Within r²SCAN, HgAlInS2Te2 (C2) is found to have an E_f of -0.6 eV/atom. Within HSE06, SnNb2O6 (R3) is found to have a calculated band gap of 3.2 eV. As measured, SnNb2O6 (C2/c) has an optical gap of 2.3 eV (powder, diffuse reflectance). Within PET-OMAD-S (machine-learned potential), PdPtAs4 (P21/c) is found to have a cell volume per atom of 18 Å³/atom. AgGa2Ge (P4/mmm) was studied in PBEsol, where its D(E) averaged from about 0.2 eV below to about 0.2 eV above EF equals 0.359 states/eV per atom, its modulus of rigidity (Hill average) equals 8.90 GPa, its VRH-averaged elastic modulus E equals 25.72 GPa, its elastic stiffness c11 equals 84.91 GPa, its elastic stiffness c12 equals 74.28 GPa and its elastic stiffness c13 equals 69.45 GPa. The (100) surface of VIrGe (F-43m) (ending in half a plane of Ir over VGe, from the bulk band edges) was studied in r²SCAN, where its surface ionisation energy equals 4.7 eV. A (12-1)-oriented surface of Ca2Sc4O7 (P-1) was studied in r²SCAN, where its E_vac − EF equals 2.6 eV. Within r²SCAN, ordered Na0.625Li0.375Cl (R-3m) is found to have a hull distance of 17 meV/atom, an E_coh of 3.35 eV/atom and a D_calc of 2.17 g/cm^3. Y4Sc3 (I4/mmm) was studied in PET-OMAD-S (machine-learned potential), where its modulus of rigidity (Hill average) equals 22.52 GPa, its VRH-averaged elastic modulus E equals 57.10 GPa, its elastic stiffness c11 equals 75.87 GPa, its elastic stiffness c12 equals 12.67 GPa, its elastic stiffness c13 equals 33.56 GPa and its elastic stiffness c33 equals 57.25 GPa. ordered MgIn0.5Ga0.5 (P4/mmm) was studied in HSE06, where its E_f equals -0.1 eV/atom. YMn2Co (R-3m) was studied in r²SCAN (remark: the magnetic order is undecided), where its maximum on-site magnetic moment equals 3.37 μB, its saturation magnetization equals 0.00 T, its absolute value of the spin polarization at EF equals 0.00 % and its energy change from FM to the most stable non-FM ordering equals -42 meV per magnetic atom. Electron transport in MgTeO3 (Pnma) was studied in HSE06 with spin–orbit coupling, where its (S²σ/τ)_max at T = 300 K equals 18 ×10¹⁰ W/(m K² s), its (S²σ/τ)_max at T = 600 K equals 38 ×10¹⁰ W/(m K² s) and its (S²σ/τ)_max at T = 900 K equals 52 ×10¹⁰ W/(m K² s). Within r²SCAN, Sr2Ru2Ga2C (C2/m) is found to have a reflectivity (450 nm) of 45 %, a reflectivity (550 nm) of 43 %, a reflectivity (633 nm) of 44 % and a reflectivity (650 nm) of 45 %. Within r²SCAN, a (101)-oriented surface of Sr5Ga6O14 (P21/c) is found to have a surface formation energy of 0.9 J m⁻². Within HSE06, LaAuO3 (C2/m) is found to have a calculated direct band gap of 3.65 eV, a D_calc of 8.35 g/cm^3 and a decomposition energy ΔEd (compound minus competing phases) of 30 meV/atom. Within r²SCAN+rVV10, the Pm-3m cesium chloride (110)/Pn-3m cuprous oxide (110) interface is found to have a shortest distance across the interface of 2.15 angstrom. Ba4GdSbO8 (Cmmm) was studied in r²SCAN, where its Sb 5s orbital occupancy per atom equals 0.7, its Sb 5s-band center vs. VBM (occupied states) equals -7.89 eV, its Sb 5p orbital occupancy per atom equals 1.1, its Sb 5p-band center vs. VBM (occupied states) equals -4.66 eV, its O 2p orbital occupancy per atom equals 5.2 and its O 2p-band center vs. VBM (occupied states) equals -2.01 eV. Ca2Fe2C3 (C2/m) was studied in r²SCAN, where its absorption cross section per unit volume of a small sphere in water from 400 to 700 nm equals 13 μm²/μm³ and its absorption cross section per unit volume of a small sphere in water from 700 to 1350 nm equals 8.6 μm²/μm³. Within TASK, HfSn2SSe5 (P3m1) (-1.5% uniaxial strain along [1-100]) is found to have an electron band mass of 0.43 m_0. A (10-2)-oriented surface of Fe5Ga2Si (C2/m) was studied in r²SCAN, where its surface formation energy equals 1.7 J m⁻². Within r²SCAN, Sc3PdAl3Sn2 (P-62m) is found to have an interband ε2 at 3 eV of 18 and an interband ε2 at 5 eV of 9.7. Within PET-OMat-S (machine-learned potential), Na2GeBr3Cl2I (Cm) is found to have an E_f of -1.1 eV/atom. Within r²SCAN, BaLaAlO4 (P212121) (remark: signs depend on the cell's orientation) is found to have a lattice contribution to the linear electro-optic coefficient r63 of 0.76 pm/V, a lattice contribution to the linear electro-optic coefficient r52 of 0.69 pm/V and a lattice contribution to the linear electro-optic coefficient r41 of 0.52 pm/V. Within r²SCAN, Zr3NiPd3As4 (Pm) is found to have a bulk resistivity times mean free path along the axis where the product is largest of 213 ×10⁻¹⁶ Ω m². Within PET-OMat-S (machine-learned potential), L21 TiCu2Al (-1.5% uniaxial strain along [110]) is found to have a lowest ω_opt(Γ) (< 0 if imaginary) of 139.3 cm^-1. Tb3OsO7 (Cmcm) was studied in HSE06 (remark: 4f levels left out), where its calculated direct band gap equals 2.56 eV. Y5In2Ga2 (Cmce) was studied in r²SCAN, where its perceptual lightness L* equals 75, its CIELAB a* equals 2, its b* coordinate in CIELAB colour space equals 6 and its chroma C* equals 7. Within r²SCAN, Mg2Ir2Al3 (C2/m) is found to have a perceptual lightness L* of 75, a CIELAB a* of 0.00, a b* coordinate in CIELAB colour space of 2 and a chroma C* of 2. NaFe2Mo3O12 (P-1) was studied in r²SCAN+U shifted to the HSE06 gap, where its n(0) equals 2.11, its high-frequency dielectric constant ε∞ equals 4.45, its refractive index at a wavelength of 589 nm equals 2.12, its long-wavelength Δn equals 0.077, its Δn(589 nm) equals 0.080 and its photon energy hν at the 1 per micron onset of direct absorption equals 1.08 eV. Fe4NiPt5 (P4/mmm) was studied in r²SCAN, where its plasma energy equals 6.48 eV, its square root of the mean-square Fermi velocity equals 5.26 ×10⁵ m/s, its ρ·λ equals 8.02 ×10⁻¹⁶ Ω m², its minimum plasma frequency equals 5.53 eV, its plasma frequency along the direction where it is highest equals 6.91 eV and its figure of merit ρλ along the optimal transport axis equals 6.38 ×10⁻¹⁶ Ω m². Within r²SCAN+rVV10, CmHCl2 (R3m) is found to have a cell volume per atom of 21 Å³/atom. Within r²SCAN, SrAl4O7 (Pmn21) (remark: signs depend on the cell's orientation) is found to have a SHG tensor component d33 of -0.60 pm/V, a SHG tensor component d32 of 0.26 pm/V and a SHG tensor component d31 of -0.19 pm/V. A random mixed crystal of Ge0.625Sn0.375S (Pnma) was studied in r²SCAN+rVV10, where its E_f equals -0.4 eV/atom.